First-principles data

At the DFT (r2SCAN) level, cubic ordered Mg0.75Zn0.25Se (P-43m, cubic) shows a mean static relative permittivity εs of 7.3, a mean polar phonon frequency of 38 meV and a mean energy of the phonon modes ⟨Eph⟩ of 23 meV.
According to DFT (r2SCAN), trigonal ordered Ge0.25Si0.75O2 (P3221, trigonal) has a mean static relative permittivity εs of 4.8, a mean polar phonon frequency of 92 meV and a mean energy of the phonon modes ⟨Eph⟩ of 66 meV.
According to DFT (r2SCAN), BiRuS (P21/c) has a mean static relative permittivity εs of 36.2, a mean polar phonon frequency of 28 meV and a mean energy of the phonon modes ⟨Eph⟩ of 25 meV.
According to DFT (r2SCAN), trigonal Ba2(BO3)I (P-3m1, trigonal) has a mean static relative permittivity εs of 9.1, a mean polar phonon frequency of 35 meV and a mean energy of the phonon modes ⟨Eph⟩ of 42 meV.
According to DFT (r2SCAN), rhombohedral Li2TaNbO6 (R3, rhombohedral) has a mean static relative permittivity εs of 35.7, a mean polar phonon frequency of 84 meV and a mean energy of the phonon modes ⟨Eph⟩ of 47 meV.